GGA-PBEsol run on SnScLaSrO6 (R3) (remark: doubtful: the cell and its end members may not have kept one structure) finished: excess enthalpy over a mechanical mixture of R3 SrLa2SnO6 and R3 SrSc2SnO6 = -82.72 meV atom⁻¹